## hexagonal Zr$_{6}$RuSn$_{2}$ [P$\bar{6}$2m, hexagonal]
r2SCAN results
reflectance at a wavelength of 450 nm: 49 %
reflectance at a wavelength of 550 nm: 48 %
reflectance at a wavelength of 633 nm: 55 %
reflectance at a wavelength of 650 nm: 55 %

## orthorhombic Y$_{4}$RhS$_{3}$ [Cmmm, orthorhombic]
r2SCAN results
reflectance at a wavelength of 450 nm: 37 %
reflectance at a wavelength of 550 nm: 36 %
reflectance at a wavelength of 633 nm: 26 %
reflectance at a wavelength of 650 nm: 25 %